With DFT (r2SCAN), we obtain for Mn2FeC (P21/c) a cell volume (Z = 4) of 165.0 Å³.

Calculations on Cu3AuZn4 (P4/mmm) with DFT (r2SCAN) yield a cell volume of 106.3 Å³ and a number of atoms in the cell of 8.

With hybrid DFT (HSE06), we obtain for SrMgSe2 (R-3m) a cell volume (hexagonal axes, Z = 3) of 303.4 Å³.

With PET-OMat-S (machine-learned potential), we obtain for In2Ga2BN5 (R3m) a cell volume (hexagonal axes, 30 atoms) of 368.7 Å³.

Calculations on Ga2HfTe4 (P3m1) with r²SCAN+D4 yield a cell volume of 219.9 Å³ and a number of atoms in the cell of 7.

Calculations on La2NiIrSi2 (Imm2) with revTPSS yield a cell volume (12 atoms) of 246.8 Å³.

Calculations on NaSrHfNbO6 (F-43m) with SevenNet-0 (machine-learned potential) yield a cell volume of 542.8 Å³ and a number of atoms in the cell of 40.

With DFT (r2SCAN), we obtain for Fe3CoNi2Ge3 (Amm2) a cell volume of 224.7 Å³ and a number of formula units Z of 2.

Calculations on HgZn3S2Se2 (Pmm2) with PET-MAD-S 1.6+D3(BJ) (machine-learned potential) yield a cell volume (8 atoms) of 178.4 Å³.

Calculations on PbCdS2 (Cm) with rev-vdW-DF2 yield a cell volume (Z = 2) of 190.7 Å³.

With DFT (r2SCAN), we obtain for AlSiSbTe (P3m1) a cell volume of 125.7 Å³ and a number of formula units Z of 1.

With DFT (r2SCAN), we obtain for RbKBa3Sr3 (Pm) a cell volume of 530.3 Å³, a number of atoms in the cell of 8 and a volume per atom of 66.28 Å³.

With r²SCAN+rVV10, we obtain for Na4UTe5 (I4/m) a cell volume (Z = 2) of 626.6 Å³.

Calculations on Rb2NaInBr4 (P2/m) with DFT-PBEsol yield a cell volume of 281.3 Å³, a number of atoms in the cell of 8 and a volume per atom of 35.16 Å³.

With DFT (r2SCAN), we obtain for Ga3As2Sb (P3m1) a cell volume (Z = 1) of 148.6 Å³ and a volume per atom of 24.77 Å³.

With r²SCAN+U, we obtain for Mn3O5F (P-1) a cell volume (18 atoms) of 176.8 Å³ and a volume per atom of 9.820 Å³.